DFT results

- BaCu6O4 in P2/c, temperature: 300: Boltzmann equation in PET-MAD, on a structure that the potential relaxed and DFT didn't mean phonon thermal conductivity κph at 300 K from the Peierls-Boltzmann equation with a learned interatomic potential 1.05 W/(m K), lattice thermal conductivity (LTC) along the highest-LTC direction, MLFF-based BTE, 300 K 1.19 W/(m K), lattice thermal conductivity along the least conductive direction at 300 K (BTE, machine-learned potential) 0.95 W/(m K), lattice thermal conductivity anisotropy ratio κ_max/κ_min at 300 K (BTE, machine-learned potential) 1.26, average isotopically pure lattice thermal conductivity at 300 K (BTE, machine-learning potential) 1.05 W/(m K), mean ratio of phonon linewidth to phonon frequency at 300 K from the Boltzmann equation with MLIP force constants 3.06 %